First-principles data

tetragonal Ti3TaPd2 in P4/mmm, #123 by r2SCAN → elastic constant C11 216 GPa, elastic constant C12 110 GPa, elastic constant C13 153 GPa, elastic constant C33 173 GPa, elastic constant C44 77.0 GPa, elastic constant C66 38.7 GPa